Simulation summary

compound, theory, result
tetragonal Gd₂BiO₂(001)/cubic RuSi(110) stack, r2SCAN+rVV10, shortest film–substrate distance 2.84 angstrom; dipole-induced potential shift at the interface -1.35 eV
cubic Co(100)/orthorhombic Cr₃C₂(001) stack, r2SCAN+rVV10, shortest film–substrate distance 2.22 angstrom
monoclinic Co₂Al₉(101)/monoclinic TaSe₃(10-1) stack, r2SCAN+rVV10, shortest film–substrate distance 2.30 angstrom; work function of the film minus that of the substrate -1.03 eV
Fm-3m NbN(100) on P42/ncm AuBr(001), r2SCAN+rVV10, shortest film–substrate distance 2.54 angstrom; dipole-induced potential shift at the interface -1.78 eV
cubic Nb₃Sn(100)/monoclinic HfZrO₄(001) [ferroelectric hafnia (100)] stack, r2SCAN+rVV10, shortest film–substrate distance 2.18 angstrom; dipole-induced potential shift at the interface -0.42 eV
orthorhombic Ag₃Sn(001)/orthorhombic ZnCl₂(110) stack, r2SCAN+rVV10, shortest film–substrate distance 2.60 angstrom; dipole-induced potential shift at the interface -1.44 eV
cubic NaBr(100)/orthorhombic PdP₂O₆(010) stack, r2SCAN+rVV10, shortest film–substrate distance 2.31 angstrom
cubic MgAg(100)/rhombohedral GaBO₃(10-14) stack, r2SCAN+rVV10, shortest film–substrate distance 1.93 angstrom; dipole-induced potential shift at the interface -1.22 eV
W(100) (Pm-3n)/rhombohedral CaMgC₂O₆(10-14) stack, r2SCAN+rVV10, shortest film–substrate distance 2.14 angstrom; dipole-induced potential shift at the interface 0.89 eV
tetragonal NbIr(101)/trigonal HfSe₂(0001) stack, r2SCAN+rVV10, shortest film–substrate distance 2.52 angstrom; dipole-induced potential shift at the interface -0.64 eV
cubic HfIr₃(110)/orthorhombic ScAlN₂(110) [wurtzite (10-10)] stack, r2SCAN+rVV10, shortest film–substrate distance 2.02 angstrom; dipole-induced potential shift at the interface 1.64 eV
tetragonal Zr₂Si(001)/tetragonal NdOBr(001) stack, r2SCAN+rVV10, shortest film–substrate distance 2.85 angstrom; dipole-induced potential shift at the interface 0.93 eV
tetragonal Pd₄Se(001)/tetragonal MgGeAs₂(001) stack, r2SCAN+rVV10, shortest film–substrate distance 2.38 angstrom; dipole-induced potential shift at the interface 0.194 eV
P63/mmc Ru(10-10) on Fm-3m MgO(100), r2SCAN+rVV10, shortest film–substrate distance 2.35 angstrom; dipole-induced potential shift at the interface 1.82 eV
cubic NdCd(110)/cubic Cu₃VS₄(110) stack, r2SCAN+rVV10, shortest film–substrate distance 2.63 angstrom; dipole-induced potential shift at the interface -1.53 eV
Fd-3m LaRh2(110) on Pmc21 AlGaN2(100) [wurtzite (11-20)], r2SCAN+rVV10, shortest film–substrate distance 2.13 angstrom; dipole-induced potential shift at the interface -1.08 eV
cubic Pt(111)/tetragonal HfO₂(101) stack, r2SCAN+rVV10, shortest film–substrate distance 2.12 angstrom; dipole-induced potential shift at the interface 0.422 eV
"cubic ScNi₂(111)/hexagonal CdBr₂(0001) [4H polytype] stack, fit 2", r2SCAN+rVV10, shortest film–substrate distance 2.75 angstrom; dipole-induced potential shift at the interface -1.40 eV
cubic Cu₃VSe₄(110)/orthorhombic Ca₂SnO₄(010) stack, r2SCAN+rVV10, shortest film–substrate distance 1.85 angstrom
Fd-3m LaMg2(110) on I-43d Bi4Ge3O12(110), r2SCAN+rVV10, shortest film–substrate distance 1.94 angstrom; dipole-induced potential shift at the interface -0.13 eV
cubic MgAl₂O₄(100)/orthorhombic LaAsTe(001) stack, r2SCAN+rVV10, shortest film–substrate distance 2.34 angstrom
cubic ZrIr₃(110)/SiO₂(100) (P4₁2₁2) stack, r2SCAN+rVV10, shortest film–substrate distance 1.92 angstrom
Pm-3m HoHg(100) on P-421m BaSe3(001), r2SCAN+rVV10, shortest film–substrate distance 2.84 angstrom; dipole-induced potential shift at the interface -1.51 eV
tetragonal SrTiN₂(001)/cubic Ge(100) stack, r2SCAN+rVV10, shortest film–substrate distance 1.98 angstrom; dipole-induced potential shift at the interface -3.22 eV
Pnma SrRuO3(101) on Fm-3m MgS(100), r2SCAN+rVV10, shortest film–substrate distance 2.02 angstrom; dipole-induced potential shift at the interface 0.182 eV
"P63/mmc Hf(10-10) on I222 Ag2BaSnS4(001), fit 2", r2SCAN+rVV10, shortest film–substrate distance 2.45 angstrom; dipole-induced potential shift at the interface -0.481 eV
hexagonal C(0001)/monoclinic Ba₂TiO₄(001) stack, r2SCAN+rVV10, shortest film–substrate distance 3.04 angstrom; dipole-induced potential shift at the interface 0.00493 eV
P63/mmc NiSb(0001) on R-3m YOF(0001), r2SCAN+rVV10, shortest film–substrate distance 2.01 angstrom; dipole-induced potential shift at the interface 1.76 eV
cubic Co₂MnGe(110)/tetragonal CuAlSe₂(110) stack, r2SCAN+rVV10, shortest film–substrate distance 2.38 angstrom; dipole-induced potential shift at the interface 0.555 eV
monoclinic Co₂Al₉(101)/tetragonal ZrO₂(101) stack, r2SCAN+rVV10, shortest film–substrate distance 1.80 angstrom
"cubic GaSb(100)/cubic CuI(100) stack, fit 2", r2SCAN+rVV10, shortest cross-interface distance d_min 2.47 angstrom
hexagonal ScB₂(11-20)/cubic YN(100) stack, r2SCAN+rVV10, shortest film–substrate distance 2.27 angstrom; dipole-induced potential shift at the interface 0.73 eV